Ag2InBSe4 (No. 82), Se vacancy (V_Se), in the growth limit that most favours this defect | r²SCAN with HSE06 band edges (remark: further charges may be stable) | defect formation enthalpy with the Fermi energy at midgap 1.59 eV
SrSn2F11 (No. 65) | r²SCAN | μ0M 0.048 T
P2Te2O9 (No. 9) | r²SCAN | n for E ∥ (θ = 16° from z, φ = 0° from x) 1.860 | refractive index nb (E ∥ b) 1.901 | n for E ∥ (θ = 74° from z, φ = 180° from x) 1.966
SrBe2N2 (No. 140) | r²SCAN | average net Bader charge per Sr atom 1.49 e | average net Bader charge per Be atom 1.69 e | average net Bader charge per N atom -2.43 e
VCo3Al2 (P4/mmm), +2.4% uniaxial strain along [001] | HISS | net magnetization 0.61 μB per atom
La6MoO12 (No. 148), substitutional C on the O site (C_O), 18f (0.04, 0.18, 0.89), growth conditions giving the lowest defect formation energy | r²SCAN with HSE06 band edges | defect formation enthalpy with the Fermi energy at midgap 2.42 eV
Sc6RhO12 (No. 148) | r²SCAN | splitting between the top valence band and the next same-spin band 0.00 eV
ZrTiTe4 (No. 10), (100)-plane biaxial strain: +2.4% | HSEsol | calculated band gap 0.00 eV